{"formula": "As2Ni3Y", "sg": "P-3m1", "xc": "DFT-r2SCAN", "imaginary part of the interband dielectric function at 3 eV": 10, "imaginary part of the interband dielectric function at 5 eV": 8.3}